Computed values

Formula, Symmetry, Method, Remark, Result
LuRh3B2, P6/mmm, r2SCAN, -, unit cell volume 77.16 Å³; number of formula units Z 1
CaHf2F11, Ibam, r2SCAN, -, unit cell volume 834.4 Å³; number of atoms in the cell 56
GaHf2O4, P1, r2SCAN, -, unit cell volume 967.1 Å³; number of formula units Z 11
MnTiO4, I41md, SCAN, -, cell volume (24 atoms) 233.8 Å³
CuCrZrS4, Cm, r2SCAN, -, unit cell volume (Z = 2) 276.4 Å³
AlIr2Cu21, P2/m, PBEsol, -, unit cell volume (Z = 1) 280.9 Å³
MgH2, P-3m1, r2SCAN+rVV10, -, unit cell volume (Z = 3) 99.81 Å³; volume per atom 11.09 Å³
SiAl5, C2/m, PBEsol, -, unit cell volume (12 atoms) 189.4 Å³; volume per atom 15.78 Å³
Y7Rh2Pd2, Imm2, r2SCAN, -, cell volume (22 atoms) 550.9 Å³; volume per atom 25.04 Å³
LaCrGe3, P63/mmc, r2SCAN+rVV10, doubtful, volume of the unit cell (Z = 2) 192.5 Å³
Ba3Au3Zn, C2/m, r2SCAN+rVV10, -, volume of the conventional unit cell 853.7 Å³; number of formula units Z 4
TlGeCl3, R-3, PBE, -, "unit cell volume (hexagonal axes, 30 atoms) 1128 Å³"
Tl2SnSe2, R-3m, r2SCAN+rVV10, -, volume of the conventional unit cell (hexagonal axes) 444.4 Å³; number of atoms in the cell 15; volume per atom 29.63 Å³
MgNiAl5, P4mm, r2SCAN, -, unit cell volume 113.0 Å³; number of formula units Z 1; volume per atom 16.15 Å³
K2AgAs, Cmcm, r2SCAN, -, unit cell volume (16 atoms) 475.8 Å³
Cs2AgBiCl6 double perovskite, -, r2SCAN, -, unit cell volume (40 atoms) 1266 Å³
Ba2BiTaO6, C2/m, LDA, -, cell volume V 303.5 Å³; number of atoms in the cell 20
YZrAs, I4/mmm, HSE12, -, volume of the unit cell 263.0 Å³; number of formula units Z 4
Ag, Fm-3m, EAM (force field), -, conventional cell volume (4 atoms) 68.40 Å³
Hg2Ba4CoCuO8, I4/mmm, PET-OMat-S (machine-learned potential), -, unit cell volume 612.2 Å³; number of atoms in the cell 32
Ga5As4P, Imm2, r2SCAN, -, cell volume 444.4 Å³; number of formula units Z 2; volume per atom 22.22 Å³
Ba3PbV2O8, Amm2, PBEsol, -, volume of the unit cell (Z = 2) 398.0 Å³; volume per atom 14.21 Å³
Pr4Mg5Ge6, Cmc21, r2SCAN, -, volume of the conventional unit cell (60 atoms) 1436 Å³
Sc4Si3Te, Cmcm, r2SCAN+rVV10, -, unit cell volume (Z = 4) 634.6 Å³